Computed values

Bi3SbSe2Te4 (space group #6) was studied in PET-OMAD-S+D3(BJ) (machine-learned potential), where its G_VRH equals 22.51 GPa, its E_VRH equals 57.78 GPa, its largest normal-mode wavenumber at the simulation cell's Brillouin-zone center equals 161.3 cm-1, its formation energy referenced to the R-3m phases of Sb2SeTe2 and Bi2SeTe2 equals -0.203 meV per atom and its VRH Poisson's ratio equals 0.284.